First-principles data

* La3Ru7 [P-6, hexagonal]: r2SCAN meta-GGA formation enthalpy -0.07 eV/atom
* BiKP2S6 [P21, monoclinic]: r2SCAN meta-GGA mean Bader charge on potassium atoms 0.85 e, mean Bader charge on bismuth atoms 1.44 e, mean Bader charge on phosphorus atoms 1.37 e, mean Bader charge on sulfur atoms -0.84 e